Simulation summary

formula & symmetry & functional & Poisson's ratio (Voigt–Reuss–Hill average) & polycrystalline longitudinal sound velocity [km s⁻¹] & polycrystalline shear wave velocity [km s⁻¹] & elastic Debye temperature θ$_{D}$ [K] \\
\hline
RuPdNi$_{2}$ & P4/mmm & HISS & 0.321 & 5.754 & 2.952 & 427.4 \\